DFT results

We ran optB88-vdW on neutral antisite Y on the Rh sublattice (Y_Rh) (9-fold site) in In7Rh4Y3 [P-1, #2] (28-atom supercell) and found that its density of electronic states g(E) within roughly 0.4 eV on either side of the Fermi level is 0.549 states/eV per atom.